Q: What does r²SCAN give for intermetallic Y3Os [Pnma, #62]?
A: The C11 is 109 GPa, the C12 is 50.9 GPa, the C13 is 55.7 GPa, the C22 is 103 GPa, the C23 is 40.3 GPa and the C33 is 99.8 GPa.

Q: What does r²SCAN give for Zr10Ga6C [P-31m]?
A: The plasma energy ħω_p is 2.3 eV, the rms Fermi velocity is 0.23 ×10⁶ m/s, the Allen–Dynes logarithmically averaged phonon energy is 13 meV, the ħω̄_2 is 18 meV, the λ⟨ω²⟩ is 220 meV² and the phonon energy at which the cumulative electron-phonon coupling λ(ω) reaches half its total is 14 meV.

Task: estimate the SevenNet-l3i5 (machine-learned potential) result for intermetallic Mg3WCu12 [P4/mmm, #123].
Answer: mean atomic volume 13.3 Å3/atom

Q: What does r²SCAN give for the (0001) surface of Gd2Zn6Ge3 [P-62m] (ending in Gd2Zn3 over Zn3Ge3 and, on the other side, ending in Zn3Ge3 over Gd2Zn3)?
A: The average surface formation energy is 1.29 J/m^2 and the mean direction-averaged surface stress (tensile positive) is 1.8 N/m.

Q: What does r²SCAN give for Ba2 F1 O3 Rh1 [P4/nmm, #129]?
A: The nearest-neighbour bond length d(Rh–O) is 1.98 Å, the nearest-neighbour bond length d(Rh–F) is 2.60 Å and the nearest-neighbour bond length d(Ba–O) is 2.63 Å.

Task: estimate the r2SCAN+rVV10 result for Nb12 Sb7 Te21 [R3m, #160].
Answer: formation energy from the elements -0.49 eV/atom

Q: What does r²SCAN give for ZnGeF6 [P-31c]?
A: The electron effective mass m* is 0.52 m₀.

Task: estimate the r²SCAN result for Ti2CoCu [P4/mmm].
Answer: Ti 3d projected DOS at the Fermi level (states/eV per Ti atom) 0.61, Co 3d projected DOS at the Fermi level (states/eV per Co atom) 0.24 and Cu 3d projected DOS at the Fermi level (states/eV per Cu atom) 0.10